DFT results

1. MgHfNi2 (space group P4/mmm): r²SCAN CIE 1976 lightness 70, CIELAB a* (+ red, − green) 3, colour coordinate b* -1, chroma C* 3
2. Sc2GeO5 (space group C2/c): r²SCAN E$_{f}$ -3.07 eV per atom
3. LuRhO$_{3}$ perovskite: r²SCAN shortest Rh–O bond length 2.04 angstrom, shortest Lu–O bond length 2.17 angstrom
4. NaI(100) [Fm$\bar{3}$m]/TiO$_{2}$(100) [P4$_{2}$/mnm] junction: r2SCAN+rVV10 with HSE06 band edges valence band discontinuity ΔE$_{v}$ (positive if higher in NaI) 1.78 eV, conduction band discontinuity ΔE$_{c}$ (positive if higher in NaI) 2.87 eV
5. Eu$_{2}$Ge (space group Pnma): r²SCAN europium 5d occupation number per atom 1.4, E$_{F}$-referenced center of mass of the occupied Eu 5d partial DOS -2.05 eV, europium 4f occupation number per atom 6.9, E$_{F}$-referenced center of mass of the occupied Eu 4f partial DOS -0.43 eV, germanium 4s occupation number per atom 1.3, E$_{F}$-referenced center of mass of the occupied Ge 4s partial DOS -7.79 eV
6. KYP4O12 (space group P21): r²SCAN electron effective mass 0.56 mₑ
7. LuIrAl (space group P-62m): PBEsol E$_{f}$ -0.91 eV per atom
8. MgSnAsP (space group I212121): r²SCAN Kurtz–Perry effective second-harmonic generation coefficient d$_{KP}$ 63.1 pm/V, largest nonlinear optical coefficient d with fundamental and second harmonic polarised in the same direction 86.2 pm/V, Miller's rule coefficient Δ 0.131 pm/V
9. ZrSnS$_{4}$ (space group C2/m), sheet, 2-layer: PET-OMAD-S+D3(BJ) (machine-learned potential) cleaving energy 0.60 J m⁻²
10. Y5CuSe4 (space group C2/m): r²SCAN product of resistivity and electron mean free path along the least favourable axis 48.9 ×10⁻¹⁶ Ω m²
11. YN(100) [Fm$\bar{3}$m]/AgAlSe$_{2}$(110) [I$\bar{4}$2d] junction: r2SCAN+rVV10 with HSE06 band edges valence band discontinuity ΔE$_{v}$ (positive if higher in YN) 0.266 eV, conduction band discontinuity ΔE$_{c}$ (positive if higher in YN) -0.981 eV
12. Hf2N (space group I41/amd): r²SCAN CIE 1976 lightness 76, CIELAB a* (+ red, − green) 4, colour coordinate b* -1, chroma C* 4